DFT results

| crystal | space group | theory | result |
|---|---|---|---|
| TaTi2N3 | P63mc | r2SCAN meta-GGA | cell volume 148.6 Å³; number of formula units Z 2 |
| OSn | Pca2₁ | DFT (PBE) | unit cell volume (Z = 4) 174.2 Å³ |
| CdO₆Sn₅ | Pm | rVV10 | unit cell volume 220.5 Å³; number of formula units Z 1 |
| CuSbSe | Pmn2₁ | MACE-MPA-0 (machine-learned potential) | volume of the unit cell (6 atoms) 130.4 Å³; volume per atom 21.73 Å³ |
| CaF₂HgI₂ | R3̄m | PET-OMat-S (machine-learned potential) | volume of the unit cell (hexagonal axes, Z = 3) 667.8 Å³; volume per atom 37.10 Å³ |
| BeCoCuSi | F4̄3m | r2SCAN meta-GGA | conventional cell volume (16 atoms) 161.4 Å³ |
| NiPd₉Sn₂ | P4/mmm | PET-OMat-S (machine-learned potential) | conventional cell volume 189.0 Å³; number of formula units Z 1 |
| PbZr₃ | Pm3̄n | r2SCAN meta-GGA | unit-cell volume (Z = 2) 183.4 Å³ |